First-principles data

| Crystal | Space group | Method | Result |
|---|---|---|---|
| YAgIn | #189 | PET-OMat-S (machine-learned potential) | unit cell volume (Z = 3) 212.5 Å³ |
| Y$_{2}$Au$_{4}$CdIn | #123 | r²SCAN | unit cell volume (Z = 1) 167.0 Å³ |
| SnGe$_{5}$Se$_{5}$Te | #156 | PET-OMAD-S (machine-learned potential) | unit cell volume 279.5 Å³; number of atoms in the cell 12 |
| Pb$_{2}$SnS$_{2}$Te | #164 | SCAN | unit cell volume 169.1 Å³; number of atoms in the cell 6 |
| Pb$_{2}$F$_{3}$ | #6 | r2SCAN+rVV10 | unit cell volume (Z = 16) 1388 Å³ |
| InGa3N4 | Cm | r²SCAN | unit cell volume (16 atoms) 197.9 Å³ |
| Sc$_{2}$NiB$_{6}$ | #51 | PBE | unit cell volume (18 atoms) 166.3 Å³ |
| PbSn$_{2}$ZnS$_{4}$ | #10 | PET-OMAD-S (machine-learned potential) | unit cell volume (Z = 1) 176.8 Å³ |
| CHN$_{5}$O$_{3}$ | #9 | r2SCAN+D3(BJ) | unit cell volume 436.0 Å³; number of formula units Z 4 |
| Cu2PbSe2Te | Imm2 | PBEsol | unit cell volume (12 atoms) 303.6 Å³ |
| MgTa$_{2}$O$_{6}$ | #38 | MACE-MPA-0+D3(BJ) (machine-learned potential) | unit cell volume 310.4 Å³; number of atoms in the cell 18 |
| Ba$_{2}$Cu$_{2}$CoO$_{2}$S$_{2}$ | #139 | r²SCAN | unit cell volume (18 atoms) 310.7 Å³; volume per atom 17.26 Å³ |
| MgScPt | #63 | r2SCAN+SOC | unit cell volume 222.7 Å³; number of formula units Z 4 |
| RaCO$_{3}$ | #186 | r²SCAN | unit cell volume 164.0 Å³; number of formula units Z 2; volume per atom 16.40 Å³ |
| RbCrTe$_{2}$ | #166 | r2SCAN+rVV10 | unit cell volume (hexagonal axes, Z = 3) 366.2 Å³; volume per atom 30.52 Å³ |
| β-InSe | - | r2SCAN+rVV10 | unit cell volume (8 atoms) 236.6 Å³ |